PBEsol run on PtAs₂ in Pa-3, #205 finished: magnetic moment = 0.00 μB per formula unit
r2SCAN+U run on Ni₃Sb₄O₆F₆ in I-43m, #217 finished: total magnetic moment = 0.00 μB per formula unit
PBEsol run on Fe₂CoNi in P4/mmm, #123 finished: magnetic moment per formula unit = 7.88 μB
PBEsol run on MnSbTe in P21/c finished: net moment per formula unit = 1.43 μB